{"formula": "I3Mo", "sg": "No. 148", "xc": "r²SCAN+U+rVV10", "volume of the conventional unit cell (hexagonal axes) [Å³]": 880.3, "number of formula units Z": 6}
{"formula": "P5Y", "sg": "No. 11", "xc": "GAM", "volume of the conventional unit cell [Å³]": 247.0, "number of formula units Z": 2}
{"formula": "BCo", "sg": "No. 62", "xc": "PET-OMat-S (machine-learned potential)", "volume of the conventional unit cell [Å³]": 62.14, "number of formula units Z": 4}
{"formula": "Al3La3O12Y2", "sg": "No. 230", "xc": "GGA-PBEsol", "volume of the conventional unit cell (Z = 8) [Å³]": 2155, "volume per atom [Å³]": 13.47}
{"formula": "ordered PbS0.5Te0.5", "sg": "No. 6", "xc": "GGA-PBE", "volume of the conventional unit cell (4 atoms) [Å³]": 132.8}
{"formula": "cubic double perovskite AlNbO6Sr2", "xc": "LAK", "volume of the conventional unit cell [Å³]": 487.3, "number of atoms in the cell": 40}
{"formula": "NbW2GeSi5", "sg": "I4mm", "xc": "r²SCAN", "volume of the conventional unit cell [Å³]": 252.7, "number of formula units Z": 2, "volume per atom [Å³]": 14.04}
{"formula": "chalcopyrite AgInSe2", "xc": "RPBE", "volume of the conventional unit cell [Å³]": 484.5, "number of formula units Z": 4}
{"formula": "Ge3Pb3Sn2", "sg": "No. 42", "xc": "GGA-PBEsol", "volume of the conventional unit cell (Z = 4) [Å³]": 1026}
{"formula": "CsCl-type AuCs", "xc": "GGA-PBE", "volume of the conventional unit cell (2 atoms) [Å³]": 83.55}
{"formula": "EuB6", "sg": "Pm-3m", "xc": "GGA-PBEsol", "volume of the conventional unit cell (7 atoms) [Å³]": 70.21}
{"formula": "AuIrSe2", "sg": "No. 166", "xc": "GGA-PBEsol", "volume of the conventional unit cell (hexagonal axes) [Å³]": 263.1, "number of formula units Z": 3}
{"formula": "Al2BInN4", "sg": "No. 111", "xc": "RPBE", "volume of the conventional unit cell [Å³]": 84.63, "number of formula units Z": 1}
{"formula": "AlAs4Ga6P3", "sg": "No. 160", "xc": "PBE+D3", "volume of the conventional unit cell (hexagonal axes) [Å³]": 929.9, "number of formula units Z": 3}
{"formula": "LaRu3Si2", "sg": "No. 191", "xc": "GGA-PBEsol", "volume of the conventional unit cell [Å³]": 98.01, "number of formula units Z": 1}
{"formula": "Sr3PtIn3Sn2", "sg": "P-62m", "xc": "r²SCAN", "volume of the conventional unit cell [Å³]": 250.3, "number of formula units Z": 1}